Calculated properties

Ba3CaPd3Si20 in Pm-3n was studied in DFT-r2SCAN, where its cell volume (54 atoms) equals 1102 Å³.

Within DFT-r2SCAN, Ba1 Mg1 Pd1 Zn1 in R3m is found to have a unit cell volume (hexagonal axes) of 317.9 Å³, a number of formula units Z of 3 and a volume per atom of 26.49 Å³.

Cl4 Fe1 K1 in Ama2 was studied in DFT-PBE, where its cell volume V equals 811.0 Å³, its number of atoms in the cell equals 24 and its volume per atom equals 33.79 Å³.

Fe2CoPd5 in P4/mmm was studied in PET-OMat-S (machine-learned potential), where its unit cell volume equals 112.8 Å³ and its number of formula units Z equals 1.

In1 Pd2 Zn1 in P4/mmm was studied in DFT-r2SCAN, where its cell volume V (Z = 1) equals 63.08 Å³.

Within PET-OMat-S (machine-learned potential), Zr4CoPt in I422 is found to have a unit cell volume (Z = 2) of 233.8 Å³.

Ni1 Sn1 Th1 in F-43m was studied in DFT-r2SCAN, where its unit cell volume equals 282.5 Å³ and its number of atoms in the cell equals 12.

Within r2SCAN+rVV10, Ca3CTe in Pm-3m is found to have a volume of the unit cell of 124.2 Å³ and a number of formula units Z of 1.

As1 K2 Li4 Sb1 in Pmm2 was studied in PET-MAD-S 1.6 (machine-learned potential), where its volume of the conventional unit cell equals 200.7 Å³ and its number of atoms in the cell equals 8.

Within DFT-r2SCAN, Cs2 K1 Nb3 O9 in P3m1 is found to have a unit cell volume of 217.6 Å³ and a number of formula units Z of 1.

Within DFT-r2SCAN, Al5 Cu4 Ni1 in C2/m is found to have a volume of the conventional unit cell of 268.6 Å³ and a number of atoms in the cell of 20.

Within PET-OMat-S (machine-learned potential), Cd1 O1 in P63mc is found to have a cell volume (Z = 10) of 341.9 Å³ and a volume per atom of 17.09 Å³.

Within BEEF-vdW, Ni2 O4 Si1 in Fd-3m is found to have a volume of the unit cell (56 atoms) of 543.8 Å³.

Within PET-OMAD-S (machine-learned potential), Si2 Ti1 in Fm-3m is found to have a unit cell volume (Z = 4) of 200.2 Å³.

Within rVV10, rock salt MgS in Fm-3m is found to have a unit cell volume of 143.9 Å³ and a number of formula units Z of 4.

Within DFT-HSE06, As2 Bi1 K4 Mg4 Sb1 in I4mm is found to have a volume of the conventional unit cell of 716.7 Å³ and a number of formula units Z of 2.